First-principles data

DFT (r2SCAN) gives Hf2ZrPtAu2Al3 in Amm2 an elastic shear modulus of 78.7 GPa, an elastic modulus of 202 GPa, a Poisson's ratio of 0.29, a crystal density of 11.5 g cm⁻³, a bulk modulus (K) of 158 GPa and an elastic anisotropy index Aᵁ of 0.31.

DFT (r2SCAN) gives BaPdCuIn in R3m an elastic shear modulus of 19.3 GPa, an elastic modulus of 51.4 GPa, a Poisson's ratio of 0.33, a crystal density of 6.80 g cm⁻³, a bulk modulus (K) of 48.5 GPa and an elastic anisotropy index Aᵁ of 1.5.

DFT (r2SCAN) gives Fe1 Mn1 Ni4 in C2/m an elastic shear modulus of 77.9 GPa, an elastic modulus of 205 GPa, a Poisson's ratio of 0.31, a crystal density of 8.48 g cm⁻³, a bulk modulus (K) of 182 GPa and an elastic anisotropy index Aᵁ of 2.3.

DFT (r2SCAN) gives Heusler Ni2MnGe in Fm-3m an elastic shear modulus of 36 GPa and an elastic modulus of 101 GPa.

DFT (r2SCAN) predicts that Ca5 Mg1 N8 O2 Zn8 in R-3m has an elastic shear modulus of 82 GPa and an elastic modulus of 204 GPa.

DFT (PBEsol) gives Co3 Ga4 Ru1 in Im-3m an elastic shear modulus of 102 GPa and an elastic modulus of 264 GPa.

DFT (r2SCAN) predicts that Al11 Fe4 in P-1 has an elastic shear modulus of 77.0 GPa, an elastic modulus of 194 GPa, a Poisson's ratio of 0.26, a crystal density of 4.25 g cm⁻³, a bulk modulus (K) of 135 GPa and an elastic anisotropy index Aᵁ of 0.28.

DFT (r2SCAN) gives Mg13 N6 O12 Ti5 in C2/m an elastic shear modulus of 153 GPa and an elastic modulus of 364 GPa.